{"formula": "Ge2Na4S6Sn (010) surface", "sg": "C2, no. 5", "xc": "DFT (r2SCAN)", "surface formation energy [J m-2]": 0.2}
{"formula": "Bi3Mn2SbS8", "sg": "Cm", "case": "(51-5) surface", "xc": "r²SCAN+rVV10", "surface formation energy [J m-2]": 0.5}
{"formula": "RhF3", "sg": "R-3c", "case": "(01-12) surface", "xc": "DFT (r2SCAN)", "remark": "may be polar", "surface formation energy [J m-2]": 1.3}
{"formula": "AlTaZn (110) surface", "sg": "Cmcm, no. 63", "xc": "DFT (r2SCAN)", "surface formation energy [J m-2]": 2.3}
{"formula": "Bi3PS3 (10-1) surface", "sg": "P21/m, no. 11", "case": "S-terminated, with S and Bi beneath", "xc": "r²SCAN+rVV10", "surface formation energy [J m-2]": 0.3}
{"formula": "Br4Cl2GeHf (100) surface", "sg": "Cm, no. 8", "xc": "DFT (r2SCAN)", "surface formation energy [J m-2]": 0.0}
{"formula": "BCNb2 (111) surface", "sg": "Cmcm, no. 63", "xc": "r²SCAN+rVV10", "surface formation energy [J m-2]": 2.6}
{"formula": "chalcopyrite-type CuN2P (101) surface", "xc": "r²SCAN+rVV10", "remark": "may be polar", "surface formation energy [J m-2]": 2.0}
{"formula": "LaZr3N5", "sg": "P2/m", "case": "(113) surface", "xc": "DFT (r2SCAN)", "remark": "perhaps lowered by a distortion", "surface formation energy [J m-2]": 0.9}
{"formula": "Bi2Ge2O7 (110) surface", "sg": "C2/m, no. 12", "case": "O-terminated, with O and Bi beneath", "xc": "DFT (r2SCAN)", "surface formation energy [J m-2]": 0.5}
{"formula": "Ba2ClInO3 (001) surface", "sg": "P4/nmm, no. 129", "xc": "DFT (r2SCAN)", "surface formation energy [J m-2]": 0.1}
{"formula": "In4IrLa (001) surface", "sg": "Pmma, no. 51", "case": "7.4 Å slab", "xc": "DFT (PBEsol)", "surface formation energy [J m-2]": 1.0}
{"formula": "Ag3Mg2O6Sb (01-12) surface", "sg": "R-3c, no. 167", "xc": "DFT (r2SCAN)", "surface formation energy [J m-2]": 1.2}
{"formula": "BaF2MoO3 (10-1) surface", "sg": "P-1, no. 2", "xc": "DFT (r2SCAN)", "surface formation energy [J m-2]": 0.3}
{"formula": "BaGeTeO6", "sg": "P-6c2", "case": "(10-13) surface", "xc": "r²SCAN+rVV10", "surface formation energy [J m-2]": 1.1}
{"formula": "PuPd", "sg": "Pnma", "case": "(001) surface, ending in PuPd over PuPd", "xc": "DFT (r2SCAN)", "surface formation energy [J m-2]": 1.0}
{"formula": "Co2TiGa", "sg": "Fm-3m", "case": "(110) surface", "xc": "DFT (r2SCAN)", "surface formation energy [J m-2]": 2.3}
{"formula": "CuH2O8S2 (011) surface", "sg": "P21/c, no. 14", "xc": "r²SCAN+U+rVV10", "surface formation energy [J m-2]": 0.3}
{"formula": "NaTaTe2 (10-10) surface", "sg": "P63/mmc, no. 194", "xc": "r²SCAN+rVV10", "surface formation energy [J m-2]": 0.5}
{"formula": "Y6C2N", "sg": "C2/m", "case": "(010) surface, 7.1 Å film", "xc": "r²SCAN+SOC", "remark": "doubtful: it includes the strain energy of another functional's geometry", "surface formation energy [J m-2]": 1.4}
{"formula": "Co4PtNi", "sg": "P6/mmm", "case": "(11-20) surface, 8.0 Å film", "xc": "EAM (force field)", "surface formation energy [J m-2]": 2.1}
{"formula": "Al4GeAs2Se", "sg": "I-4", "case": "(100) surface", "xc": "DFT (r2SCAN)", "surface formation energy [J m-2]": 1.1}
{"formula": "Sc2(SeO3)(SeO4)(TeO3)", "sg": "P21/c", "case": "(001) surface, ending in O over O, Se and Te", "xc": "DFT (r2SCAN)", "surface formation energy [J m-2]": 0.4}
{"formula": "BaO4U (102) surface", "sg": "Pbcm, no. 57", "xc": "r²SCAN+rVV10", "surface formation energy [J m-2]": 0.9}